Calculated properties

## LaTcO4Cl [C2/m]
r²SCAN results
electron density of states mass: 2.8 m_e
effective density of conduction states at 300 K: 1.2e+20 per cm³
distance to the next conduction band of its spin: 0.21 eV
hole density of states mass: 28 m_e
effective density of valence states at 300 K: 3.7e+21 per cm³
distance to the next valence band of its spin: 0.00 eV

## MnSnGe2Br8 [P-1]
r²SCAN+U+rVV10 results
electron density of states mass: 1.4 m_e
effective density of conduction states at 300 K: 4e+19 per cm³
distance to the next conduction band of its spin: 0.10 eV
hole mass: 0.99 m_e
hole density of states mass: 1.3 m_e
effective density of valence states at 300 K: 3.6e+19 per cm³

## Fe3Cm(BO3)4 [R32]
r²SCAN+U results
electron density of states mass: 22 m_e
effective density of conduction states at 300 K: 2.6e+21 per cm³
distance to the next conduction band of its spin: 0.00 eV
hole mass: 4.4 m_e
hole density of states mass: 4.9 m_e
effective density of valence states at 300 K: 2.7e+20 per cm³

## K6Ti2O7 [P21/c]
r²SCAN results
electron density of states mass: 0.60 m_e
effective density of conduction states at 300 K: 1.2e+19 per cm³
distance to the next conduction band: 0.88 eV
hole mass: 20 m_e
hole density of states mass: 18 m_e
effective density of valence states at 300 K: 1.9e+21 per cm³

## BaGeS2 [P21/c]
r²SCAN+rVV10 results
electron density of states mass: 1.5 m_e
effective density of conduction states at 300 K: 4.4e+19 per cm³
distance to the next conduction band: 0.33 eV
hole mass: 1.6 m_e
hole density of states mass: 2.0 m_e
effective density of valence states at 300 K: 6.9e+19 per cm³

## LaCe3O4Br4 [Amm2]
r²SCAN+rVV10 results
electron density of states mass: 1.4 m_e
effective density of conduction states at 300 K: 4e+19 per cm³
distance to the next conduction band of its spin: 0.12 eV
distance to the conduction bottom of the other spin: 0.51 eV
hole density of states mass: 14 m_e
effective density of valence states at 300 K: 1.4e+21 per cm³

## titania (TiO2) [Pnma]
r²SCAN results
electron density of states mass: 6.2 m_e
effective density of conduction states at 300 K: 3.8e+20 per cm³
distance to the next conduction band: 0.00 eV
hole mass: 3.6 m_e
hole density of states mass: 8.1 m_e
effective density of valence states at 300 K: 5.7e+20 per cm³
measured: TiO2 (anatase, I41/amd): hole mass = 0.8 m_e

## BiScSe3 [R3m]
r²SCAN+rVV10 results
electron density of states mass: 1.6 m_e
effective density of conduction states at 300 K: 5e+19 per cm³
distance to the next conduction band: 0.39 eV
hole mass: 0.63 m_e
hole density of states mass: 0.96 m_e
effective density of valence states at 300 K: 2.4e+19 per cm³